FeZn₇ (space group Fm3̄m) | r2SCAN | unit cell volume (32 atoms): 436.2 Å³
CaPtIn (space group Pnma) | r2SCAN | conventional cell volume: 268.6 Å³ | number of atoms in the cell: 12
Ga₂In₂AsSb₃ (space group Pm) | optB88-vdW | unit cell volume: 250.6 Å³ | number of formula units Z: 1 | volume per atom: 31.33 Å³
Fe₆NiPtN₂ (space group I4/mmm) | SevenNet-l3i5 (machine-learned potential) | volume of the conventional unit cell: 224.0 Å³ | number of atoms in the cell: 20
HfSe2 (space group P42/nmc) | PET-OMAD-S (machine-learned potential) | unit cell volume: 138.6 Å³ | number of atoms in the cell: 6
CuAg₃In₂ (space group P1) | r2SCAN+rVV10 | volume of the conventional unit cell: 105.5 Å³ | number of atoms in the cell: 6
Ni3SiO5 (space group P21/m) | r2SCAN+U | volume of the conventional unit cell (Z = 8): 699.1 Å³
CaHfP (space group P4/nmm) | PET-MAD-S 1.6 (machine-learned potential) | unit cell volume: 128.3 Å³ | number of formula units Z: 2
MgSc₂Ir (space group P4/mmm) | mBEEF | unit cell volume: 81.39 Å³ | number of formula units Z: 1 | volume per atom: 20.35 Å³
CeCoGe₃ (space group I4mm) | r2SCAN | unit cell volume (10 atoms): 178.1 Å³ | volume per atom: 17.81 Å³
1T-platinum disulphide | rVV10 | cell volume: 57.27 Å³ | number of atoms in the cell: 3
HfTaSe (space group P4/nmm) | rVV10 | unit cell volume: 124.3 Å³ | number of atoms in the cell: 6
Fe₂AsSe₃ (space group C2/m) | r2SCAN | cell volume: 387.1 Å³ | number of atoms in the cell: 24
C₄H₆DyFO₆ (space group C2/m) | r2SCAN+rVV10 | unit cell volume: 673.2 Å³ | number of formula units Z: 4
AcZn2VN4 (space group I-42m) | MACE-MPA-0+D3(BJ) (machine-learned potential) | conventional cell volume (16 atoms): 206.9 Å³
HgZnSe₂ (space group I4̄2d) | MACE-MPA-0 (machine-learned potential) | unit-cell volume: 432.6 Å³ | number of formula units Z: 4 | volume per atom: 27.04 Å³